We ran DFT-r2SCAN on La2Ni (space group C2/m) and found that its net magnetic moment is 0.1 μB/atom.
When Li₂AcNpF₈ (space group I4̄, No. 82) is calculated with r2SCAN+U, the net magnetic moment is 0.3 μB/atom.
We ran r2SCANh on HgZn₁₅Nb₈N₂₄ (space group P1, No. 1) and found that its net magnetic moment is 0.0 μB/atom.
When Hf₂SnV₂S₁₀ (space group P3̄m1, No. 164) is calculated with HSEsol, the net magnetic moment is 0.1 μB/atom.
We ran r2SCAN+rVV10 on Cs2HgSnSe4 (space group I-42m) and found that its net magnetic moment is 0.0 μB/atom.
We ran DFT-r2SCAN on Ti4ZnN2 (space group P63/mmc) (remark: the magnetic order is undecided) and found that its net magnetic moment is 0.1 μB/atom.
When NbTi₂ (space group Fd3̄m, No. 227) is calculated with optB88-vdW, the net magnetic moment is 0.5 μB/atom.
When CsBeMnSe₃ (space group Cmcm, No. 63) is calculated with r2SCAN+rVV10, the net magnetic moment is 0.7 μB/atom.
We ran r2SCAN+rVV10 on AlZrMoS5 (space group C2/m) and found that its net magnetic moment is 0.0 μB/atom.
We ran optB86b-vdW on AuPbBi (space group P4/nmm, No. 129) and found that its net magnetic moment is 0.0 μB/atom.
We ran vdW-DF-C09 on IrCo₅ (space group P6̄2m, No. 189) (sheared by +1.2% between the [11̄00] and [0001] axes) and found that its net magnetic moment is 1.3 μB/atom.
We ran r2SCANh on SrZn₁₅S₁₆ (space group Pc, No. 7) and found that its net magnetic moment is 0.0 μB/atom.
We ran r2SCAN+rVV10 on LiAgNpBr₆ (space group P3̄1c, No. 163) and found that its net magnetic moment is 0.3 μB/atom.
When YCr₃Fe₉ (space group Imm2, No. 44) is calculated with DFT-r2SCAN, the net magnetic moment is 1.4 μB/atom.
When Ti₂FeRu₄RhB₂ (space group P2/m, No. 10) is calculated with DFT-r2SCAN, the net magnetic moment is 0.0 μB/atom. As measured, Ti2FeRu4RhB2 (P4/mbm) has a saturation moment per atom of 0.06 μB (5 K, at 7 T).
We ran DFT-r2SCAN on ScTiP (space group Pnma, No. 62) and found that its net magnetic moment is 0.0 μB/atom.
We ran DFT-r2SCAN on Mn₂RhS₄ (space group P4₁22, No. 91) and found that its net magnetic moment is 0.0 μB/atom.
We ran DFT-r2SCAN on delafossite YbAgO₂ and found that its net magnetic moment is 0.0 μB/atom.
When Ba7Ga10 (space group R-3m) is calculated with DFT-r2SCAN, the net magnetic moment is 0.0 μB/atom.
We ran DFT-r2SCAN on Ni₄Pt₅ (space group C2/m, No. 12) and found that its net magnetic moment is 0.6 μB/atom.
When ordered GeTe₀.₇₅Se₀.₂₅ (space group R3m, No. 160) is calculated with r2SCAN+rVV10, the net magnetic moment is 0.0 μB/atom.
When Cs₂Pb₂(CO₃)TeF₂ (space group P6̄m2, No. 187) is calculated with DFT-r2SCAN, the net magnetic moment is 0.0 μB/atom.
We ran DFT-r2SCAN on Ta₂RuCo₃Ni₂ (space group Cmmm, No. 65) and found that its net magnetic moment is 0.3 μB/atom.
When Bi₈IrO₁₅ (space group P1, No. 1) is calculated with DFT-r2SCAN, the net magnetic moment is 0.0 μB/atom.